cerussite (PbCO3) (space group Pnma) was studied in BLYP, where its theoretical Eg equals 3.3 eV. Experimentally, PbCO3 (Pnma) has a band gap of 4.4 eV.

F6 Na1 Rb1 Tc1 (space group P-31c) was studied in HSE06, where its theoretical Eg equals 4.5 eV.

Within r2SCAN+U, Fe1 O12 P4 (space group C2/c) is found to have a theoretical Eg of 0.1 eV.

Within r2SCAN+rVV10, NaTlNpTe3 (space group P21/m) is found to have a theoretical Eg of 0.4 eV.

Within HSE06, Cl1 O4 Sb2 Yb1 (space group P4/mmm) is found to have a theoretical Eg of 1.8 eV.

In2Mo2O7(SeO3)2·H2O (space group C2/c) was studied in r²SCAN, where its theoretical Eg equals 3.5 eV.

As3 Cs1 O12 Zr2 (space group R-3c) was studied in HSE06, where its theoretical Eg equals 6.6 eV.

Within TPSSh, I4 Mg1 V1 (space group C2/m) (spins parallel) is found to have a theoretical Eg of 2.8 eV.

Within LDA, In2 S3 Sn3 Te3 (space group R3m) (on the lattice of In2Ge3S3Te3) is found to have a theoretical Eg of 0.0 eV.

Be2 Cs1 F8 In1 (space group C2/m) was studied in HSE06, where its theoretical Eg equals 7.5 eV.

Within HSE06, Br4 Cu1 K1 Li1 (space group P-1) is found to have a theoretical Eg of 2.1 eV.

Within HSE06, Bi1 O4 Sc1 (space group C2/c) is found to have a theoretical Eg of 2.5 eV.

A 2D slab of Cl2 Ge1 Y2 (space group R-3m) (2 layers) was studied in LDA (remark: doubtful: the gap is so narrow that the bands may be crossed or inverted), where its theoretical Eg equals 0.1 eV.

Within HSE06, Cu1 Sc2 Si2 (space group P4/mbm) is found to have a theoretical Eg of 0.0 eV.

Within HISS, Cu1 Pt2 (space group I4/mmm) is found to have a theoretical Eg of 0.0 eV.

Within HSE06, NpZrS4 (space group C2/m) is found to have a theoretical Eg of 2.2 eV.

Within v2-sregTM, Mo1 S2 Se6 Ti2 W1 (space group Pmm2) is found to have a theoretical Eg of 0.0 eV.

Cs1 H2 O8 P2 Sc1 (space group P21/c) (+4.5% uniaxial strain along [100], other dimensions held) was studied in r²SCAN, where its theoretical Eg equals 5.3 eV.

Within HSE06, SbSe2 (space group C2/m) is found to have a theoretical Eg of 1.2 eV.

Within r²SCAN, Al4 In2 N3 P3 (space group P3m1) is found to have a theoretical Eg of 0.0 eV.

Within HSE06, a slab model of the (001) surface of Sn1 Ta1 Ti1 (about 7 Å thick, with Sb for the outermost Sn) is found to have a theoretical Eg of 0.0 eV.

Within HSE06, Al1 S1 (space group R-3m) is found to have a theoretical Eg of 2.1 eV.

As2 S3 Sb4 Te1 (space group Cm) (+1.6% uniaxial strain along [010]) was studied in HSE06+D3, where its theoretical Eg equals 0.6 eV.

InAl2P3 (space group P3m1) (+0.5% biaxial strain in the (0001) plane) was studied in revM06, where its theoretical Eg equals 3.3 eV.

Within HSE06, In3Al2Ga2P2As5 (space group Cm) is found to have a theoretical Eg of 1.5 eV.

Within HSE06, Ir1 Rh1 Sb2 Ti2 (space group Pm) is found to have a theoretical Eg of 1.6 eV.

Within HSE06, Ag1 B2 Ba2 O6 (space group C2/m) is found to have a theoretical Eg of 2.0 eV.

Ag3 Sn1 (space group Imm2) was studied in HISS, where its theoretical Eg equals 0.0 eV. Experimentally, Ag3 Sn1 (Pmmn) has a band gap of 0 eV (a metal, no gap).

Within r²SCAN, Cu1 La1 O1 Se1 (space group P4/nmm) is found to have a theoretical Eg of 1.8 eV. In experiments on Cu1 La1 O1 Se1 (P4/nmm), the band gap is 2.82 eV (tetragonal, direct).

Within HSE06, WRe16OsAs42 (space group Cm) is found to have a theoretical Eg of 0.0 eV.

La6GaSi2 (space group Immm) was studied in r²SCAN, where its theoretical Eg equals 0.0 eV.

Within r²SCAN, H6 Li2 Na1 Rh1 (space group P-3m1) is found to have a theoretical Eg of 3.3 eV.